DFT results

Task: estimate the r2SCAN result for Zn₆Cu₃Pd (P2₁/m).
Answer: hull distance 31 meV atom⁻¹, cohesive energy per atom 2.65 eV/atom, density of states at the Fermi energy 0.25 per eV per atom, bare Sommerfeld coefficient 5.9 mJ/(mol K²) and theoretical density 8.77 g cm⁻³

Q: What does r2SCAN give for Au₃CoY₄ (P4/mmm)?
A: The hull distance is 46 meV atom⁻¹, the cohesive energy per atom is 4.65 eV/atom, the density of states at the Fermi energy is 0.55 per eV per atom, the bare Sommerfeld coefficient is 10.32 mJ/(mol K²), the theoretical density is 9.38 g cm⁻³ and the spin-orbit-corrected formation energy per atom is -0.734 eV/atom.

Q: What does r2SCAN+U give for CuNiMnO4 (Imma)?
A: The hull distance is 50 meV atom⁻¹, the density of states at the Fermi energy is 0.26 per eV per atom, the bare Sommerfeld coefficient is 4.27 mJ/(mol K²) and the theoretical density is 5.68 g cm⁻³.

Task: estimate the r2SCAN result for ZnPtRuMn (F4̄3m).
Answer: hull distance 81 meV atom⁻¹, cohesive energy per atom 4.53 eV/atom, density of states at the Fermi energy 0.59 per eV per atom, bare Sommerfeld coefficient 5.52 mJ/(mol K²), theoretical density 12.54 g cm⁻³ and spin-orbit-corrected formation energy per atom -0.348 eV/atom